At the DFT-r2SCAN level, Rb$_{2}$Nb$_{3}$Cl$_{9}$ (C2/m, #12) shows an electron polaron level below the CBM of 0.81 eV, an energy gain on self-trapping of an excess electron of 0.38 eV and a small electron polaron binding energy on a metal or metalloid site of 0.38 eV.